Computed values

With DFT-PBEsol, we obtain for Ti4ZrFe5 (P4/mmm) a unit cell volume of 130.3 Å³ and a number of formula units Z of 1. With DFT-HSE06, we obtain for mercury indium selenide (HgIn2Se4) (P-42m) a unit cell volume of 206.9 Å³ and a number of formula units Z of 1. Calculations on calcite-type zinc carbonate with DFT-PBEsol yield a unit cell volume (hexagonal axes) of 280.0 Å³ and a number of formula units Z of 6. With r2SCAN+rVV10, we obtain for La3NTe3 (P21/c) a unit cell volume (28 atoms) of 902.7 Å³.